1. PtLi₄SiO₆ in C2: hybrid DFT (HSE06) calculated VBM–CBM gap 4.35 eV
2. CH₃PbNO in Pnma: HSE06+D3(BJ) calculated VBM–CBM gap 4.72 eV